Simulation summary

KCo2ScS4 (space group P-3m1) was studied in r2SCAN+rVV10, where its total magnetic moment equals 0.00 μB/formula unit.